Compound & Symmetry & Case & Method & Remark & Result \\
\hline
tetragonal VZrCN & P4/nmm & on the lattice of VTiCN & DFT (PBEsol) & - & mean distance to the nearest neighbour 1.989 Å; mean distance from the Zr site to its 6 nearest neighbours 2.110 Å \\
rhombohedral AgNi8In3 & R3m & +1.5% biaxial strain in the (10-10) plane & r2SCAN meta-GGA & - & density of states within about 0.4 eV of the Fermi level 1.059 states/eV per atom; energy relative to the unstrained cell 3.391 meV/atom; mean in-plane stress, positive in tension 2.709 GPa \\
monoclinic C14H16O2 & P21 & - & r²SCAN+rVV10 shifted to the HSE06 gap & - & refractive index at long wavelengths 1.71; electronic permittivity 2.93; refractive index at 589 nm 1.74; birefringence at long wavelengths 0.123; birefringence at 589 nm 0.138; Abbe number 36 \\
orthorhombic Sc2RhPtGa4 & Amm2 & - & r2SCAN meta-GGA & - & bulk modulus 127 GPa \\
rhombohedral PdAu2Zn2 & R-3m & - & r2SCAN meta-GGA & - & mean Bader basin volume (Pd) 16.5 Å³; mean Bader basin volume (Au) 19.1 Å³; mean Bader basin volume (Zn) 11.3 Å³ \\
trigonal CsPr2LuI2O12 & P-3 & - & r²SCAN0 & - & static dielectric constant 9.7 \\
orthorhombic Cs2CoSiO4 & Cmc21 & - & r²SCAN+U & - & mean electron effective mass 3.70 electron masses \\
amorphous ZnSnO3 & - & interstitial O, mean over sites & HSE06 hybrid DFT & this method missed its lab check; a learned potential made the glass; only 3 of 6 sites gave a value; often inside a band & vertical level above valence band (charge 0 to +1) -0.25 eV; vertical level below conduction band (charge 0 to +1) 2.69 eV \\
TeSeO4 & Cc & electrons & HSE06 + spin-orbit coupling & - & Seebeck coefficient at 900 K (doping 1e+18 per cm³) -706 μV/K; Seebeck coefficient at 900 K (doping 1e+19 per cm³) -508 μV/K; Seebeck coefficient at 900 K (doping 1e+20 per cm³) -310 μV/K; Seebeck coefficient at 900 K (doping 1e+21 per cm³) -123 μV/K \\
BaMn2Sb2 & I4/mmm & - & r²SCAN+rVV10 & - & energy above hull 0.0 meV/atom; cohesive energy 3.69 eV/atom; density 5.91 g/cm³; formation energy with spin-orbit coupling -0.742 eV/atom \\
CdSiAsP & Cc & interstitial H, in the growth that favours it most & r²SCAN with HSE06 band edges & - & formation energy with Fermi level in mid gap 1.57 eV \\
orthorhombic Y3Al11 & Immm & - & r2SCAN meta-GGA & - & elastic constant (C44) 40.5 GPa; elastic constant (C55) 55.3 GPa; elastic constant (C66) 54.3 GPa \\